r2SCAN+rVV10 gives PaSBr₃ [C2/m] an electron effective mass m* (in-plane) of 17 m_0, a density of states effective mass for electrons of 28 m_0, a NC (300 K) of 3.7e+21 cm^-3, an energy separation to the next conduction band of 0.00 eV, a mh* of 2.2 m_0 and an in-plane hole mass of 1.6 m_0.
r2SCAN+rVV10 gives TiIr₃ (100) deposited on cubic CdSe (100) a shortest film–substrate distance of 2.49 Å and an interfacial dipole shift of 1.06 eV.
r²SCAN predicts that Y₄HfPd₁₅ [P4/mmm] has a ħω_p (intraband, unscreened) of 3.97 eV, a smallest eigenvalue of the unscreened plasma frequency tensor of 3.87 eV, a lowest bulk plasmon energy of 9.53 eV, a solar absorptance αs (opaque) of 50 %, a daylight transmittance of a 10 nm film of 16 % and a hyperbolic bandwidth of 0.00 eV.
HSE06+SOC gives electrons in Ba3B6O11F2 [P21] a Seebeck coefficient at room temperature and a carrier concentration of 1e+18 cm⁻³ of -435 μV K⁻¹, a Seebeck coefficient at room temperature and a carrier concentration of 1e+19 cm⁻³ of -242 μV K⁻¹ and a Seebeck coefficient at room temperature and a carrier concentration of 1e+20 cm⁻³ of -86 μV K⁻¹.
r²SCAN predicts that Ag substituting for Pt in Pt2Sn3 [P63/mmc] (8.33% Ag) has a cell parameter a of 4.390 Å, a c-axis lattice parameter of 13.07 Å, an average bond length at the dopant site (8 nearest neighbors) of 2.859 Å and an atomic volume change ΔΩ/Ω0 of 1.066 %.
r²SCAN gives TaV₂Ir [P4₂/mmc] a plasma frequency of 3.68 eV, an RMS Fermi velocity of 3.93 ×10⁵ m/s, a ρ0λ product of 14.9 ×10⁻¹⁶ Ω m², a lowest Drude plasma frequency of 3.66 eV, an ωp,max of 3.71 eV and a ρ × λ (best axis) of 14.5 ×10⁻¹⁶ Ω m².
r2SCAN+U gives CsK₂VF₆ [P2₁/c] an energy above the convex hull of 46 meV atom⁻¹ and a crystal density of 3.39 g/cm³.
HSE predicts that copper tantalum telluride [P4̄3m] has a formation energy of -0.4 eV atom⁻¹.
r2SCAN+SOC predicts that KLaTiS₄ [P2₁/m] has a spin-orbit-induced spin splitting in the valence band of 0.00 meV, a linear spin-splitting coefficient for holes of 0.00 eV Å, a spin splitting of the conduction band of 0.00 meV and a conduction-band spin-splitting constant α of 0.00 eV Å.
r²SCAN predicts that the (100) surface of TaNb5C4 [C2/m] (ending in Nb2C over TaNbC2) has a vacuum work function of 4.2 eV.
PET-OMat-S (machine-learned potential) predicts that Sc2IrZn [Fm-3m] has a softest optical mode frequency at q = 0 (negative if unstable) of 90.15 cm-1.
r²SCAN gives W₂FeB₂ [Immm] a calculated E_gap with SO coupling of 0.00 eV.
r2SCAN+U predicts that YFeW₂O₈ [P1̄] (absolute temperature 600 K) has a median mean free path Λ of thermal energy carriers of 6.2 nm, a median vg of heat-carrying phonons of 2.3 km/s and a κ-weighted median phonon relaxation time of 2.8 ps.
r²SCAN gives Sr2Ni2Rh [Immm] a bulk modulus B0 of 63 GPa.
r²SCAN gives CsMgH3 [R-3m] an energy above the convex hull of 0.0 meV atom⁻¹, an energy of cohesion of 2.21 eV atom⁻¹ and a crystal density of 3.20 g/cm³.
r²SCAN predicts that the (110) surface plane of BiGa₂S₄ [P4/nnc] (half a layer of Bi termination above S) has a γ_surf of 0.3 J/m2.
r²SCAN predicts that crystalline RuW/a-HfO₂, interfacial oxygen 4.5 nm⁻² (remark: a learned potential made the glass; this method failed its lab check) has an effective work function (EWF) of 4.604 eV.
DD-RSH-CAM predicts that interstitial As in α-Si3N4 [P31c] (remark: further charges may be stable) has an E_ZPL (electron capture, initial charge +1) of 3.99 eV, a relaxation energy for electron capture in charge state +1 of 1.56 eV, an average phonon energy for electron capture in charge state +1 of 64 meV, a Huang–Rhys factor (lower bound) for electron capture in the +1 charge state of 24.5, a classical activation energy for non-radiative electron capture by a centre of charge +1 of 0.94 eV and an emission maximum assuming radiative electron capture by a center of charge +1 of 2.43 eV.
r²SCAN gives Nb₃SnC [Cmcm] a calculated E_gap of 0.0 eV.
TASK predicts that Pb substituting for V in VNbO4 [C2/c] (1 in 4) has a total spin magnetic moment of the cell of 5 μB and a largest atomic spin magnetic moment of 1.941 μB.
r2SCAN+SOC predicts that Sr₂Cu₃O₅ [Cmmm] (+1.6% uniaxial strain parallel to [100]) has a calculated E_gap of 0.0 eV.
r²SCAN gives CaY₃Zn₄ [P4/mmm] a calculated E_gap of 0.0 eV.
r²SCAN predicts that ZrCu₄ [I4/m] has a formation energy of -0.1 eV atom⁻¹.
r2SCAN+rVV10 predicts that AuSb [Fm3̄m] has a modulus of elasticity in shear of 25 GPa and a Young's modulus (Y) of 68 GPa.
r²SCAN gives V₃Se₄ [C2/m] (without spin polarization) a formation energy of -0.8 eV atom⁻¹.
r2SCAN+U, with faces that a learned potential relaxed and DFT didn't predicts that Ni3V2O8 [Cmce] has a 5 nm particle formation energy from slabs optimized with a machine learning potential rather than DFT of -1.796 eV atom⁻¹.
r2SCAN+rVV10 gives samarium tritelluride [Cmcm] a C44 of 14.9 GPa, a C55 of 54.4 GPa and a C66 of 15.5 GPa.
r²SCAN predicts that Mn₃Rh₄Ge [I4/mmm] has an imaginary part of the interband dielectric function at 3 eV of 13 and an imaginary part of the interband dielectric function at 5 eV of 10.
r2SCAN with HSE06 band edges predicts that N on O's site in MgScGaO4 [Imma] (site 8i at 0.24 0.25 0.0) has an E_ZPL (electron capture, initial charge 0) of 2.51 eV, an average phonon energy for electron capture in charge state 0 of 63 meV and an emission maximum assuming radiative electron capture by a center of charge 0 of 1.46 eV.
r2SCAN+rVV10 predicts that CsNa₃In₄Te₈ [Pccm] has a formation energy of -0.8 eV atom⁻¹.
GGA-PBEsol gives Fr₄SbAs₅ [Cm] a formation energy of -0.3 eV atom⁻¹.
HSE predicts that RbBiO₂ [C2/c] has a calculated E_gap of 3.0 eV.